According to r²SCAN+U+rVV10, orthorhombic Cl5In2LiV (No. 36) has a site moments (V) of 2.51 μB. According to r²SCAN+U, Na2Mn(AsO4)(CO3) (P21/m) has a site moments (Mn) of 3.42 μB. At the DFT-r2SCAN level, monoclinic CoH8Li2Pa (No. 10) shows a site moments (Pa) of 0.97 μB and a site moments (Co) of 0.52 μB. At the r²SCAN+U level, trigonal BiF6Ni (No. 149) shows a site moments (Bi) of -0.11 μB, a site moments (Ni) of 1.65 μB and a site moments (F) of -0.07 μB. According to r²SCAN+U, monoclinic CeO3V (No. 14) has a site moments (Ce) of 0.95 μB. At the DFT-r2SCAN level, cubic Cu3FeS4 (No. 215) shows a site moments (Cu) of -0.05 μB and a site moments (Fe) of 2.87 μB. According to r²SCAN+rVV10, RbInPaCl6 (P-31c) has a site moments (Pa) of 0.93 μB. At the r²SCAN+U level, cubic AgBr6Fr2Pu (No. 225) shows a site moments (Pu) of 4.80 μB. At the r²SCAN+U level, rhombohedral I6In2PuTl (No. 146) shows a site moments (Pu) of 4.94 μB. At the r²SCAN+rVV10 level, triclinic CmBr2Cl6 (No. 2) shows a site moments (Cm) of 6.51 μB. At the DFT-r2SCAN level, AmGeF7 (P21) shows a site moments (Am) of 5.38 μB. According to DFT-r2SCAN, cubic BeCr4CuSe8 (No. 216) has a site moments (Cu) of -0.15 μB and a site moments (Cr) of 2.87 μB. According to DFT-r2SCAN, tetragonal CuHfZnZr (No. 99) has a site moments (Cu) of 0.08 μB. At the r²SCAN+U level, Pu3F8 (Pm-3m) shows a site moments (Pu) of 4.75 μB. At the DFT-r2SCAN level, HfFe4Sn (F-43m) shows a site moments (Hf) of -0.55 μB and a site moments (Fe) of 2.70 μB. According to DFT-r2SCAN, tetragonal AgBaSr (No. 107) has a site moments (Sr) of 0.04 μB. According to r²SCAN+U, cubic Co2O7Pt2 (No. 227) has a site moments (Co) of 2.43 μB and a site moments (Pt) of -0.14 μB. At the DFT-r2SCAN level, K2CmF6 (Immm) shows a site moments (Cm) of 5.59 μB. At the r²SCAN+U level, tetragonal CrO6TiW (No. 102) shows a site moments (Cr) of 2.45 μB, a site moments (Ti) of 0.07 μB and a site moments (W) of 0.47 μB. According to DFT-r2SCAN, orthorhombic NiPt3Sn (No. 62) has a site moments (Ni) of 0.97 μB. At the r²SCAN+rVV10 level, triclinic Cl8KPuSn2 (No. 2) shows a site moments (Pu) of 4.72 μB. At the r²SCAN+U level, Li4MnV3O8 (C2/m) shows a site moments (Mn) of 3.31 μB. According to r²SCAN+rVV10, monoclinic CeCrK2Se4 (No. 10) has a site moments (Ce) of 0.87 μB and a site moments (Cr) of 3.20 μB. According to DFT-r2SCAN, tetragonal GdO4Pu (No. 141) has a site moments (Gd) of 6.87 μB, a site moments (Pu) of 2.96 μB and a site moments (O) of -0.07 μB.